Task: estimate the GGA-PBEsol result for tetragonal RbAgS (rubidium silver sulfide) [P4/nmm, No. 129].
Answer: unit cell volume 146.9 Å³ and number of atoms in the cell 6

Q: What does revTPSS give for β-MoB?
A: The unit cell volume (Z = 4) is 82.05 Å³.

Task: estimate the r²SCAN result for tetragonal TaNbIn intermetallic [I4mm, No. 107].
Answer: unit cell volume (Z = 2) 115.4 Å³

Task: estimate the HSE06 result for Mg3HgZn2S2Se4 [P1].
Answer: unit cell volume 293.8 Å³, number of formula units Z 1 and volume per atom 24.49 Å³

Q: What does MACE-MPA-0 (machine-learned potential) give for rhombohedral AgInSe2 (silver indium selenide) [R-3m, No. 166]?
A: The unit cell volume (hexagonal axes, 12 atoms) is 276.7 Å³.

Q: What does r²SCAN give for rhombohedral NaSr3IrO6 (sodium strontium iridium oxide) [R-3c, No. 167]?
A: The unit cell volume (hexagonal axes) is 927.3 Å³, the number of atoms in the cell is 66 and the volume per atom is 14.05 Å³.

Task: estimate the r2SCAN+rVV10 result for CsRbNi2Cl6 [P-6m2].
Answer: unit cell volume 248.8 Å³, number of formula units Z 1 and volume per atom 24.88 Å³

Task: estimate the GGA-PBE result for tetragonal Sr2ZrTiO6 (strontium zirconium titanium oxide) [P4mm, No. 99].
Answer: unit cell volume 136.3 Å³, number of formula units Z 1 and volume per atom 13.63 Å³

Q: What does GFN1-xTB (tight binding) give for diamond-cubic Ge?
A: The unit cell volume (8 atoms) is 195.5 Å³.

Q: What does vdW-DF3-opt2 give for cubic Ge1 O3 Sr1 [Pm-3m, No. 221]?
A: The unit cell volume is 55.75 Å³ and the number of formula units Z is 1.

Task: estimate the r²SCAN result for orthorhombic CsRbMgPb intermetallic [Ama2, No. 40].
Answer: unit cell volume (Z = 4) 748.3 Å³ and volume per atom 46.77 Å³

Task: estimate the r2SCAN+rVV10 result for NaBaInTe2 [P3m1].
Answer: unit cell volume (Z = 1) 196.2 Å³